Computed values

IrBaGe3 in I4mm
functional: GGA-PBE
unit cell volume (Z = 2): 217.6 Å³
volume per atom: 21.76 Å³

Li2Na8O5 in R-3m
functional: r²SCAN
unit cell volume (hexagonal axes, 45 atoms): 576.5 Å³
volume per atom: 12.81 Å³